Computed values

Q: What does r2SCAN+rVV10 give for Hg4TeSeS2 (I-42m, tetragonal)?
A: The ⟨q_Bader⟩(Hg) is 0.44 e, the ⟨q_Bader⟩(Te) is -0.14 e, the ⟨q_Bader⟩(Se) is -0.44 e and the ⟨q_Bader⟩(S) is -0.59 e.

Task: estimate the r2SCAN+rVV10 result for Bi34Ir3Br37 (P1, triclinic).
Answer: ⟨q_Bader⟩(Bi) 0.75 e, ⟨q_Bader⟩(Ir) -1.24 e and ⟨q_Bader⟩(Br) -0.59 e

Task: estimate the r2SCAN+U result for MgMn6SiO12 (I41/acd, tetragonal).
Answer: ⟨q_Bader⟩(Mg) 1.77 e, ⟨q_Bader⟩(Mn) 1.85 e, ⟨q_Bader⟩(Si) 3.32 e and ⟨q_Bader⟩(O) -1.35 e

Task: estimate the r2SCAN+rVV10 result for Ba3Nb2O7 (Cmmm, orthorhombic).
Answer: ⟨q_Bader⟩(Ba) 1.53 e, ⟨q_Bader⟩(Nb) 2.46 e and ⟨q_Bader⟩(O) -1.36 e

Q: What does r2SCAN+U give for KFe2Mo2O10H3 (C2/m, monoclinic)?
A: The ⟨q_Bader⟩(K) is 0.88 e, the ⟨q_Bader⟩(Fe) is 1.54 e, the ⟨q_Bader⟩(Mo) is 2.75 e, the ⟨q_Bader⟩(O) is -1.13 e and the ⟨q_Bader⟩(H) is 0.63 e.

Q: What does r2SCAN+rVV10 give for C7H9BO3 (P21/c, monoclinic)?
A: The ⟨q_Bader⟩(C) is 0.01 e, the ⟨q_Bader⟩(H) is 0.18 e, the ⟨q_Bader⟩(B) is 2.30 e and the ⟨q_Bader⟩(O) is -1.35 e.

Task: estimate the r2SCAN result for V3B3C (Cmcm).
Answer: ⟨q_Bader⟩(V) 1.36 e, ⟨q_Bader⟩(B) -0.79 e and ⟨q_Bader⟩(C) -1.70 e

Task: estimate the r2SCAN result for ZrV(PO4)3 (R3c, rhombohedral).
Answer: ⟨q_Bader⟩(Zr) 2.84 e, ⟨q_Bader⟩(V) 2.48 e, ⟨q_Bader⟩(P) 3.92 e and ⟨q_Bader⟩(O) -1.42 e

Q: What does r2SCAN give for CaRhGa4 (Cmcm, orthorhombic)?
A: The ⟨q_Bader⟩(Ca) is 1.35 e, the ⟨q_Bader⟩(Rh) is -1.14 e and the ⟨q_Bader⟩(Ga) is -0.05 e.

Q: What does r2SCAN+rVV10 give for Ba5PbI4 (I4/m)?
A: The ⟨q_Bader⟩(Ba) is 1.22 e, the ⟨q_Bader⟩(Pb) is -2.16 e and the ⟨q_Bader⟩(I) is -0.99 e.

Q: What does r2SCAN give for Co2Ni3Rh2 (C2/m)?
A: The ⟨q_Bader⟩(Co) is 0.31 e, the ⟨q_Bader⟩(Ni) is 0.01 e and the ⟨q_Bader⟩(Rh) is -0.33 e.

Q: What does r2SCAN give for Ca6Ga2Sn (Immm)?
A: The ⟨q_Bader⟩(Ca) is 1.21 e, the ⟨q_Bader⟩(Ga) is -2.39 e and the ⟨q_Bader⟩(Sn) is -2.50 e.

Task: estimate the r2SCAN+rVV10 result for C7H4O6Ru (P21/c, monoclinic).
Answer: ⟨q_Bader⟩(Ru) 0.87 e, ⟨q_Bader⟩(H) 0.22 e, ⟨q_Bader⟩(C) 0.78 e and ⟨q_Bader⟩(O) -1.20 e

Q: What does r2SCAN+U give for Ca2MnTaO6 (P21/c)?
A: The ⟨q_Bader⟩(Ca) is 1.61 e, the ⟨q_Bader⟩(Mn) is 1.87 e, the ⟨q_Bader⟩(Ta) is 2.97 e and the ⟨q_Bader⟩(O) is -1.34 e.

Task: estimate the r2SCAN result for Pd6Cu2Zn (Fmmm, orthorhombic).
Answer: ⟨q_Bader⟩(Pd) -0.17 e, ⟨q_Bader⟩(Cu) 0.25 e and ⟨q_Bader⟩(Zn) 0.55 e

Task: estimate the r2SCAN+U result for Cs2PuI4Cl2 (C2/m).
Answer: ⟨q_Bader⟩(Cs) 0.86 e, ⟨q_Bader⟩(Pu) 2.02 e, ⟨q_Bader⟩(I) -0.59 e and ⟨q_Bader⟩(Cl) -0.68 e

Q: What does r2SCAN+rVV10 give for C12H20N2O2 (P-1, triclinic)?
A: The ⟨q_Bader⟩(C) is 0.35 e, the ⟨q_Bader⟩(H) is 0.04 e, the ⟨q_Bader⟩(O) is -1.23 e and the ⟨q_Bader⟩(N) is -1.31 e.

Q: What does r2SCAN+rVV10 give for CsLiReBr6 (P-31c)?
A: The ⟨q_Bader⟩(Cs) is 0.88 e, the ⟨q_Bader⟩(Li) is 0.91 e, the ⟨q_Bader⟩(Re) is 1.51 e and the ⟨q_Bader⟩(Br) is -0.55 e.

Task: estimate the r2SCAN result for Sr2Pt3Ga4Ge (P-4m2, tetragonal).
Answer: ⟨q_Bader⟩(Sr) 1.43 e, ⟨q_Bader⟩(Pt) -1.35 e, ⟨q_Bader⟩(Ga) 0.39 e and ⟨q_Bader⟩(Ge) -0.39 e

Q: What does r2SCAN+rVV10 give for Sc6SnSb5 (C2/m, monoclinic)?
A: The ⟨q_Bader⟩(Sc) is 1.56 e, the ⟨q_Bader⟩(Sn) is -1.55 e and the ⟨q_Bader⟩(Sb) is -1.56 e.

Q: What does r2SCAN give for Ca6AgAu (I4/mmm, tetragonal)?
A: The ⟨q_Bader⟩(Ca) is 0.67 e, the ⟨q_Bader⟩(Ag) is -1.88 e and the ⟨q_Bader⟩(Au) is -2.14 e.

Task: estimate the r2SCAN result for CaCu2Al9 (I41/amd, tetragonal).
Answer: ⟨q_Bader⟩(Ca) 1.36 e, ⟨q_Bader⟩(Cu) -1.82 e and ⟨q_Bader⟩(Al) 0.25 e

Q: What does r2SCAN give for Hf2Ni3IrSi4 (P-4m2, tetragonal)?
A: The ⟨q_Bader⟩(Hf) is 1.77 e, the ⟨q_Bader⟩(Ni) is -0.98 e, the ⟨q_Bader⟩(Ir) is -2.14 e and the ⟨q_Bader⟩(Si) is 0.38 e.

Task: estimate the r2SCAN result for Ca2PdSi3 (Fmmm, orthorhombic).
Answer: ⟨q_Bader⟩(Ca) 1.42 e, ⟨q_Bader⟩(Pd) -1.20 e and ⟨q_Bader⟩(Si) -0.55 e

Q: What does r2SCAN give for Ba2BiCmO6 (P21/c, monoclinic)?
A: The ⟨q_Bader⟩(Ba) is 1.59 e, the ⟨q_Bader⟩(Bi) is 2.53 e, the Bader partial charge averaged over Cm sites is 2.10 e and the ⟨q_Bader⟩(O) is -1.30 e.

Task: estimate the r2SCAN result for HfFeC (P-62m, hexagonal).
Answer: ⟨q_Bader⟩(Hf) 1.73 e, ⟨q_Bader⟩(Fe) -0.03 e and ⟨q_Bader⟩(C) -1.70 e

Q: What does r2SCAN give for Mn2PdAu5 (Pbam, orthorhombic)?
A: The ⟨q_Bader⟩(Mn) is 1.07 e, the ⟨q_Bader⟩(Pd) is -0.19 e and the ⟨q_Bader⟩(Au) is -0.39 e.

Task: estimate the r2SCAN result for DyMnSi (Pnma, orthorhombic).
Answer: ⟨q_Bader⟩(Dy) 1.44 e, ⟨q_Bader⟩(Mn) 0.17 e and ⟨q_Bader⟩(Si) -1.60 e

Q: What does r2SCAN+rVV10 give for CoTa4Te4 (Pbam, orthorhombic)?
A: The ⟨q_Bader⟩(Co) is -1.16 e, the ⟨q_Bader⟩(Ta) is 1.03 e and the ⟨q_Bader⟩(Te) is -0.74 e.

Task: estimate the r2SCAN result for BaZnV2O7 (P21/c, monoclinic).
Answer: ⟨q_Bader⟩(Ba) 1.69 e, ⟨q_Bader⟩(Zn) 1.43 e, ⟨q_Bader⟩(V) 2.24 e and ⟨q_Bader⟩(O) -1.09 e

Task: estimate the r2SCAN+U result for NaCrZr2F11 (C2/m, monoclinic).
Answer: ⟨q_Bader⟩(Na) 0.92 e, ⟨q_Bader⟩(Cr) 1.67 e, ⟨q_Bader⟩(Zr) 2.90 e and ⟨q_Bader⟩(F) -0.76 e

Task: estimate the r2SCAN result for Ba2MgAu3Ga4 (P-4m2, tetragonal).
Answer: ⟨q_Bader⟩(Ba) 1.27 e, ⟨q_Bader⟩(Mg) 1.41 e, ⟨q_Bader⟩(Au) -1.17 e and ⟨q_Bader⟩(Ga) -0.11 e